Simulation summary

HfPtSe4 [C2/m, No. 12] by rev-vdW-DF2 → unit-cell volume 282.3 Å³, number of formula units Z 2
NbTa3O8 [P2/m, No. 10] by SevenNet-0 (machine-learned potential) → unit-cell volume 144.7 Å³, number of formula units Z 1
Mn2FePd8 [C2/m, No. 12] by r²SCAN → unit-cell volume 323.6 Å³, number of atoms in the cell 22, volume per atom 14.71 Å³
spinel MgY2Se4 by PET-OMat-S (machine-learned potential) → unit-cell volume 1595 Å³, number of atoms in the cell 56
Cs2Au3 [Immm, No. 71] by r2SCAN+rVV10 → unit-cell volume 1400 Å³, number of formula units Z 8
Be2B2O5 [C2, No. 5] by r²SCAN → unit-cell volume (36 atoms) 251.6 Å³
berlinite (aluminium phosphate) [P3_221, No. 154] by SevenNet-l3i5 (machine-learned potential) → unit-cell volume (18 atoms) 248.0 Å³, volume per atom 13.78 Å³
Mo6Ni16As7 [Fm-3m, No. 225] by r²SCAN → unit-cell volume (116 atoms) 1434 Å³
ordered Cd0.5Zn0.5Te [R3m, No. 160] by PBE+D4 → unit-cell volume (hexagonal axes) 380.0 Å³, number of atoms in the cell 12
Li3Ti2Ir3B [R3m, No. 160] by PET-OMat-S (machine-learned potential) → unit-cell volume (hexagonal axes, 27 atoms) 349.1 Å³, volume per atom 12.93 Å³
Ti2Au2Zn [I4/mmm, No. 139] by r²SCAN → unit-cell volume (10 atoms) 162.8 Å³
Ir2RhAg [Pmm2, No. 25] by r²SCAN → unit-cell volume (4 atoms) 59.04 Å³
SnSi3 [P3m1] by r²SCAN → unit-cell volume 93.83 Å³, number of formula units Z 1
Ba9Bi2AsO3 [P-3m1, No. 164] by GGA-PBEsol → unit-cell volume 452.1 Å³, number of formula units Z 1
HgTe (mercuric telluride) [F-43m, No. 216] by r2SCAN+rVV10 → unit-cell volume (8 atoms) 277.9 Å³
YTaO4 [Pmn21] by GGA-PBEsol → unit-cell volume 150.0 Å³, number of atoms in the cell 12, volume per atom 12.50 Å³